Cs$_3$OCl (Pm-3m, cubic); r2SCAN; unit cell volume (5 atoms) 188.4 Å³; volume per atom 37.68 Å³
Sr8Cu4(NO4)(AsO4)7 (Pm); PBEsol; unit cell volume 775.8 Å³; number of atoms in the cell 52
OsO2 (P42/mnm); r²SCAN+rVV10; unit cell volume 63.24 Å³; number of atoms in the cell 6
Sr$_5$Ni$_2$O$_4$Cl$_6$ (I4/mmm, tetragonal); r2SCAN; volume of the conventional unit cell (Z = 2) 726.9 Å³; volume per atom 21.38 Å³
CaBe$_2$P$_2$ (P-3m1, trigonal); PBEsol; unit-cell volume (Z = 1) 77.95 Å³
NaScSn2O6 (P4/mmm); PBEsol; unit-cell volume (10 atoms) 126.1 Å³
1T-TiTe2 (P-3m1); r²SCAN+D4; unit cell volume 83.07 Å³; number of atoms in the cell 3
MgZn$_3$O$_2$S$_2$ (C2, monoclinic); LDA; cell volume 241.0 Å³; number of formula units Z 2